Sc2Mn3Ni [C2/m] by r2SCAN meta-GGA -> elastic constant C44 50.4 GPa, elastic constant C55 59.9 GPa, elastic constant C66 47.4 GPa, elastic constant C15 -16.4 GPa, elastic constant C25 -0.2 GPa, elastic constant C35 -1.6 GPa
La2Ni2ZnGa3 [Cmmm, #65] by r2SCAN meta-GGA -> elastic constant C11 162 GPa, elastic constant C12 55.2 GPa, elastic constant C13 45.3 GPa, elastic constant C22 175 GPa, elastic constant C23 59.9 GPa, elastic constant C33 141 GPa
SnP2S6 [R3, #146] by r2SCAN+rVV10 and r2SCAN -> elastic constant C11 86.6 GPa, elastic constant C12 20.3 GPa, elastic constant C13 2.3 GPa, elastic constant C33 31.7 GPa, elastic constant C44 7.3 GPa, elastic constant C14 -0.4 GPa
Fe6AlSi5 [Immm, #71] by r2SCAN meta-GGA -> elastic constant C44 160 GPa, elastic constant C55 178 GPa, elastic constant C66 159 GPa
K4Ta2S11 [P-1] by r2SCAN+rVV10 -> elastic constant C24 -5.7 GPa, elastic constant C25 -2.5 GPa, elastic constant C26 6.7 GPa, elastic constant C34 0.9 GPa, elastic constant C35 -1.7 GPa, elastic constant C36 4.2 GPa
Y4Au3Zn [Pmm2] by r2SCAN meta-GGA (remark: elastically unstable) -> elastic constant C11 96.4 GPa, elastic constant C12 65.7 GPa, elastic constant C13 62.0 GPa, elastic constant C22 121 GPa, elastic constant C23 72.2 GPa, elastic constant C33 129 GPa
Mg3TaRh4 [Pmmm] by r2SCAN meta-GGA -> elastic constant C11 230 GPa, elastic constant C12 108 GPa, elastic constant C13 112 GPa, elastic constant C22 245 GPa, elastic constant C23 87.1 GPa, elastic constant C33 234 GPa
Ca4Au3Zn [Pmm2] by r2SCAN meta-GGA -> elastic constant C11 57.3 GPa, elastic constant C12 39.8 GPa, elastic constant C13 33.8 GPa, elastic constant C22 75.9 GPa, elastic constant C23 40.2 GPa, elastic constant C33 72.0 GPa
FeGe [Pnma, #62] by r2SCAN meta-GGA -> elastic constant C11 201 GPa, elastic constant C12 118 GPa, elastic constant C13 66.9 GPa, elastic constant C22 169 GPa, elastic constant C23 101 GPa, elastic constant C33 238 GPa
YRhGa [Pnma, #62] by r2SCAN meta-GGA -> elastic constant C11 158 GPa, elastic constant C12 89.0 GPa, elastic constant C13 80.4 GPa, elastic constant C22 157 GPa, elastic constant C23 118 GPa, elastic constant C33 178 GPa
Ca2Sc3Bi4 [P21/c, #14] by r2SCAN+rVV10 -> elastic constant C46 2.4 GPa
Ba2MgZrSe5 [Cmc21, #36] by r2SCAN+rVV10 -> elastic constant C11 89.2 GPa, elastic constant C12 25.0 GPa, elastic constant C13 32.1 GPa, elastic constant C22 56.9 GPa, elastic constant C23 30.1 GPa, elastic constant C33 59.1 GPa
Ti6TaMo2 [C2/m, #12] by r2SCAN meta-GGA -> elastic constant C46 6.6 GPa
C11H16ClNO2 [P-1] by r2SCAN+rVV10 -> elastic constant C44 5.7 GPa, elastic constant C55 5.7 GPa, elastic constant C66 4.2 GPa, elastic constant C14 -1.2 GPa, elastic constant C15 -2.1 GPa, elastic constant C16 1.9 GPa
Fe2CoSn [F-43m] by r2SCAN meta-GGA -> elastic constant C11 188 GPa, elastic constant C12 137 GPa, elastic constant C44 105 GPa
NbFeAl [Imma, #74] by r2SCAN meta-GGA -> elastic constant C11 355 GPa, elastic constant C12 78.1 GPa, elastic constant C13 80.4 GPa, elastic constant C22 310 GPa, elastic constant C23 98.9 GPa, elastic constant C33 284 GPa
W3Mo5 [Cmmm, #65] by r2SCAN meta-GGA -> elastic constant C44 171 GPa, elastic constant C55 122 GPa, elastic constant C66 123 GPa
WMo [P-1] by r2SCAN meta-GGA -> elastic constant C44 163 GPa, elastic constant C55 135 GPa, elastic constant C66 146 GPa, elastic constant C14 1.0 GPa, elastic constant C15 0.0 GPa, elastic constant C16 26.5 GPa
Pr2Ta2O7Cl2 [C2/m, #12] by r2SCAN meta-GGA -> elastic constant C46 2.8 GPa
Ir3ZnAl2 [P4/mmm, #123] by r2SCAN meta-GGA -> elastic constant C11 410 GPa, elastic constant C12 165 GPa, elastic constant C13 167 GPa, elastic constant C33 390 GPa, elastic constant C44 141 GPa, elastic constant C66 140 GPa
Mg3MnO4 [I4/mmm] by r2SCAN+U -> elastic constant C11 279 GPa, elastic constant C12 105 GPa, elastic constant C13 104 GPa, elastic constant C33 281 GPa, elastic constant C44 130 GPa, elastic constant C66 130 GPa
BiZnO3 [P-1, #2] by r2SCAN meta-GGA -> elastic constant C44 69.4 GPa, elastic constant C55 52.1 GPa, elastic constant C66 50.4 GPa, elastic constant C14 -8.8 GPa, elastic constant C15 2.1 GPa, elastic constant C16 28.6 GPa
Bi2In4S9 [P21/m, #11] by r2SCAN+rVV10 -> elastic constant C46 0.6 GPa
La6Si2AsTe3 [C2/m, #12] by r2SCAN+rVV10 -> elastic constant C11 137 GPa, elastic constant C12 19.8 GPa, elastic constant C13 25.6 GPa, elastic constant C22 107 GPa, elastic constant C23 57.1 GPa, elastic constant C33 100 GPa
La2Cu3Au2 [C2/m, #12] by r2SCAN meta-GGA -> elastic constant C44 28.2 GPa, elastic constant C55 17.7 GPa, elastic constant C66 25.5 GPa, elastic constant C15 -4.0 GPa, elastic constant C25 0.8 GPa, elastic constant C35 -7.9 GPa
ScRuGe [P-62m, #189] by r2SCAN meta-GGA -> elastic constant C11 291 GPa, elastic constant C12 107 GPa, elastic constant C13 114 GPa, elastic constant C33 201 GPa, elastic constant C44 113 GPa
C7H5LaO7S [P-1, #2] by r2SCAN+rVV10 -> elastic constant C44 12.1 GPa, elastic constant C55 23.5 GPa, elastic constant C66 14.8 GPa, elastic constant C14 5.7 GPa, elastic constant C15 9.4 GPa, elastic constant C16 2.4 GPa
C4H8N10O2 [P-1] by r2SCAN+rVV10 -> elastic constant C11 34.9 GPa, elastic constant C12 19.6 GPa, elastic constant C13 34.9 GPa, elastic constant C22 64.5 GPa, elastic constant C23 27.4 GPa, elastic constant C33 72.5 GPa
Ca2In3Ga2 [C2/m, #12] by r2SCAN meta-GGA -> elastic constant C44 19.7 GPa, elastic constant C55 23.2 GPa, elastic constant C66 23.9 GPa, elastic constant C15 -3.6 GPa, elastic constant C25 -0.4 GPa, elastic constant C35 -2.2 GPa
Nd2NCl3 [Pbcn, #60] by r2SCAN meta-GGA -> elastic constant C11 98.8 GPa, elastic constant C12 43.2 GPa, elastic constant C13 36.1 GPa, elastic constant C22 96.2 GPa, elastic constant C23 21.9 GPa, elastic constant C33 107 GPa
Rh2CuAl8 [C2/m, #12] by r2SCAN meta-GGA -> elastic constant C44 37.1 GPa, elastic constant C55 69.5 GPa, elastic constant C66 29.3 GPa, elastic constant C15 1.3 GPa, elastic constant C25 -6.7 GPa, elastic constant C35 9.0 GPa
KLaPdO3 [C2/m] by r2SCAN meta-GGA -> elastic constant C46 2.9 GPa